Crystal & Symmetry & Method & Result \\
\hline
triclinic copper(II) fluorosulfate (CuS$_2$O$_6$F$_2$) & P-1 & r2SCAN+rVV10 & DOS effective mass m$_d$* of the conduction band 25 m_0; CB effective density of states at room temperature 3.1e+21 cm⁻³; splitting between the lowest CB and the next like-spin CB 4.03 eV; m$_h$* 11 m_0; effective hole mass in the layer plane 7.2 m_0; hole density-of-states effective mass 13 m_0 \\
monoclinic C3 Cr2 Ge3 V4 & C2/c & r2SCAN meta-GGA & net magnetic moment μ 0.0 μ_B/atom \\